First-principles data

## Ag2Zn3 (C2/m)
r2SCAN results
11 component of the elastic stiffness tensor in Voigt notation: 141 GPa
12 component of the elastic stiffness tensor in Voigt notation: 96.5 GPa
13 component of the elastic stiffness tensor in Voigt notation: 76.8 GPa
22 component of the elastic stiffness tensor in Voigt notation: 115 GPa
23 component of the elastic stiffness tensor in Voigt notation: 102 GPa
33 component of the elastic stiffness tensor in Voigt notation: 131 GPa